MoMn (Fd-3m) by GGA-PBEsol → formation energy per atom 0.15 eV/atom
GdMo16O44 (#148) by r2SCAN meta-GGA → formation energy per atom -2.20 eV/atom
NaPb2LaS4 (I4/mmm) by r2SCAN+rVV10 → formation energy per atom -1.40 eV/atom
Cr5B3 (I4/mcm) by rVV10 → formation energy per atom -0.38 eV/atom; vs lab value: formation enthalpy = -248.9 kJ/mol, or -0.3225 eV/atom (tetragonal, 298 K)
Cs4CuSb2Br12 (#12) by r2SCAN+rVV10 → formation energy per atom -1.29 eV/atom
LaPd4Ga (#65) by PET-OMat-S (machine-learned potential) → formation energy per atom -0.81 eV/atom
La2CuGeN (#11) by r2SCAN meta-GGA → formation energy per atom -0.98 eV/atom
V4GaGeC2 (#187) by r2SCAN meta-GGA → formation energy per atom -0.59 eV/atom
C34H20 (#5) by r2SCAN+rVV10 → formation energy per atom 0.22 eV/atom
Ti4IrRh (#123) by PET-OMAD-S (machine-learned potential) → formation energy per atom -0.67 eV/atom
BaCaNi (#11) by r2SCAN meta-GGA → formation energy per atom -0.01 eV/atom
Ca2RhB10 (#55) by r2SCAN meta-GGA → formation energy per atom -0.46 eV/atom
Ti5MoCu2 (#139) by GGA-PBEsol → formation energy per atom -0.07 eV/atom
Mo2Ir2PtB5 (Imm2) by r2SCAN meta-GGA → formation energy per atom -0.38 eV/atom
TiCrMn2 (#123) by r2SCAN meta-GGA → formation energy per atom -0.08 eV/atom
EuMg5 (C2/m) by HSE06 hybrid DFT → formation energy per atom 0.01 eV/atom